Within rSCAN, Ti2Pt2GePb [R3m] is found to have a direction-averaged hole mass mh (harmonic mean) of 0.657 m₀.

R3m GeTe(11-20) on P63/mmc SrIn2P2(0001) was studied in r2SCAN+rVV10, where its work of separation (WoS) equals 1.24 J m⁻² and its shortest interatomic distance across the interface equals 2.68 Å.

Within r2SCAN shifted to the HSE06 gap, O4TeZn [P2/c] is found to have a long-wavelength refractive index of 2.01, an ε_inf of 4.04, a refractive index at a wavelength of 589 nm of 2.07, a Δn(λ → ∞) of 0.070, an optical birefringence at 589 nm of 0.073 and a Vd of 23.

Within r2SCAN+rVV10, RbTl4Br5 [Immm] is found to have an E_form of -1.13 eV per atom.

Within r2SCAN+U, CuHfNiO4 [P-1] is found to have an E_form of -2.19 eV per atom.

GeSc2Se [R-3m] was studied in r2SCAN+rVV10, where its total magnetic moment per atom equals 0.00 μB per atom.

AlBi2Rh3 [P-62m] was studied in r²SCAN, where its total magnetic moment per atom equals 0.00 μB per atom.

Within r2SCAN+rVV10 shifted to the HSE06 gap, Ca2ZnSb2 [P21/c] is found to have a calculated E_onset − Eg of 0.74 eV, a direct absorption edge (α = 10 μm⁻¹) of 1.93 eV, a coefficient of direct absorption for 589 nm light of 17 per μm and a limiting efficiency of a 0.5-micrometre-thick solar cell based on the direct absorption spectrum of 14.5 %.

ordered Hf0.5Zr0.5Mo2 [F-43m] was studied in GGA-PBEsol, where its frequency of the lowest Γ-point optical mode (negative values denote imaginary frequencies) equals 139.9 cm⁻¹.

Neutral V(La) in Cu2LaMgSi2 [C2/m] (24 atoms per supercell, pure elements as reference) was studied in r2SCAN+rVV10+SOC (remark: doubtful: it includes the strain energy of another functional's geometry), where its energy of formation equals 4.96 eV.

Ca3S8Sr3Ti [R-3m] was studied in r2SCAN+rVV10, where its electric field gradient Vzz at Sr equals 3.47 ×10²¹ V/m², its EFG asymmetry parameter η at the Sr site equals 0.89, its magnitude of CQ(Sr) equals 25.6 MHz, its highest-frequency Sr NQR line equals 3.97 MHz, its electric field gradient Vzz at Ca equals 1.29 ×10²¹ V/m² and its EFG asymmetry parameter η at the Ca site equals 0.19.

C13H13AgN2O2S [P-1] was studied in r2SCAN+rVV10, where its me* at 8° from the (100) plane normal equals 2.0 m₀, its electron effective mass along a direction 18° from [011] equals 11 m₀ and its electron effective mass along a direction 13° from [01−1] equals 20 m₀.